We ran r²SCAN on In2GaPAs2 (I-4m2) and found that its transverse speed of sound in a polycrystal is 2.628 km/s and its elastic Debye temperature is 295.3 K.
When monoclinic PdSiS3 (C2/m) (ε_[010] = -1.5%, uniaxial) is calculated with r2SCAN+rVV10 (remark: without LO-TO splitting), the highest zone-center phonon frequency is 578 cm-1.
When a dilute Cu impurity in tetragonal HfTa2B2 (P4_2/mnm) is calculated with r²SCAN, the heat of solution of Cu is 0.34 eV, the heat of solution of Cu at saturation is 0.80 eV, the change of volume by one atom of Cu is -4.9 Å³ and the excess of the heat at saturation over that from the element is 0.46 eV.
We ran GGA-PBEsol on Cd substituting for In in Zr6PdIn (Pm-3) (1 in 4) and found that its density of states within about 0.4 eV of the Fermi level is 1.073 states/eV per atom.
When conduction-band electrons in triclinic lithium ditungstate (Li2W2O7) (P-1) is calculated with r2SCAN + spin-orbit coupling (remark: The electrons are so heavy that they may hop rather than move in bands, which the calculation assumes), the highest power factor over relaxation time (300 K) is 3.6 ×10¹⁰ W/(m K² s), the highest power factor over relaxation time (600 K) is 3.5 ×10¹⁰ W/(m K² s) and the highest power factor over relaxation time (900 K) is 3.3 ×10¹⁰ W/(m K² s).
We ran r2SCAN+rVV10 with HSE06 band edges on RbN3(001) (I4/mcm)/CuGaS2(110) (I-42d), fit 2 and found that its valence offset (film less substrate) is -1.47 eV and its conduction offset (film less substrate) is 1.90 eV.
We ran r2SCAN shifted to the HSE06 gap on tetragonal Rb2PtO2 (I4/mmm) and found that its refractive index at 589 nm (across c) is 1.79 and its refractive index at 589 nm (along c) is 2.26.
When glassy W45Al25Hf15Si15 is calculated with r²SCAN (remark: a learned potential made the glass; some cells are partly ordered), the density is 12.2 g/cm³.
When Si on Mg's site in MgSiAsP (I212121) (in the growth that favours it most) is calculated with r2SCAN with HSE06 band edges, the formation energy with Fermi level in mid gap is 1.30 eV.
When NiAs-type vanadium(II) sulfide is calculated with PBEsol+DMFT, the largest lasting moment of a d shell in the paramagnet is 0.496 μB, the largest instantaneous moment of a d shell is 1.972 μB and the mass enhancement of the quasiparticles is 1.528.
When tetragonal La2PdAl4Ge2 (I4/mmm) is calculated with r²SCAN, the field gradient Vzz (Ge) is 1.46 ×10²¹ V/m², the field gradient's asymmetry (Ge) is 0.00, the quadrupole coupling size (Ge) is 6.90 MHz and the highest NQR line (Ge) is 1.15 MHz.
We ran r²SCAN on orthorhombic Li2MgH4 (Pbam) and found that its mean electron effective mass is 0.47 m_e.
We ran r2SCAN+U on cubic LuNi2O4 (Fd-3m) and found that its magnetisation is 0.44 T and its spin polarisation at Fermi level is 100 %.
When Ru3Nb on amorphous Al2O3 is calculated with r²SCAN (remark: a learned potential made the glass; this method failed a lab check: effective work function on HfO₂), the effective work function is 4.350 eV.
We ran r²SCAN on monoclinic Sr2BiScO6 (P2_1/c) and found that its electrons per atom (filled shells, O 2p) is 5.1 and its band centre from the valence band top (filled shells, O 2p) is -1.39 eV.
We ran r2SCAN+U on huntite-type gadolinium chromium borate (300 K) and found that its median free path (heat carriers) is 17 nm, its median speed (heat carriers) is 3.0 km/s and its median lifetime (heat carriers) is 6.4 ps.
When orthorhombic Sr3Pd3Al2 (Pnma) is calculated with r²SCAN, the mean Bader charge (Sr) is 1.32 e, the mean Bader charge (Pd) is -2.01 e and the mean Bader charge (Al) is 1.04 e.
We ran GGA-PBEsol on monoclinic IrGe (C2/m) and found that its density of states within about 0.2 eV of the Fermi level is 0.357 states/eV per atom, its shear modulus (Hill average) is 90.98 GPa, its Young's modulus (Hill average) is 237.6 GPa, its Poisson's ratio (Hill average) is 0.306, its longitudinal speed of sound in a polycrystal is 4.841 km/s and its transverse speed of sound in a polycrystal is 2.561 km/s.
We ran rVV10 on a (110) slab of tetragonal calcium squarate (CaC4O4) (I4_1/amd) (slab thickness = 7.3 Å) and found that its surface ionization energy is 6.98 eV.
We ran r2SCAN with HSE06 band edges on Ga on Be's site in Be2PN3 (Cmc21) (in the growth that favours it most) and found that its formation energy with Fermi level at valence band top (charge +1) is -1.62 eV.
When monoclinic C6H3Cl2OTl (P2_1/c) is calculated with r2SCAN+rVV10, the distance to the next valence band is 0.00 eV.
When tetragonal Ba2NiIrSi2 (P-4m2) is calculated with r2SCAN+rVV10, the quadrupole coupling size (Ni) is 6.91 MHz, the highest NQR line (Ni) is 3.46 MHz, the field gradient Vzz (Si) is 1.56 ×10²¹ V/m² and the field gradient's asymmetry (Si) is 0.47.
We ran SCAN+rVV10 on rhombohedral Ta2W3Al2 (R-3m) and found that its density of states within about 0.2 eV of the Fermi level is 0.595 states/eV per atom.
We ran r2SCAN, against HSE06's band edges on Cu on Ga's site in GaAl3N4 (Pm) and found that its defect's donor level, below the conduction-band bottom is 3.96 eV, its defect's acceptor level, above the valence-band top is 2.03 eV and its defect's deepest level, from the nearer band edge is 2.03 eV.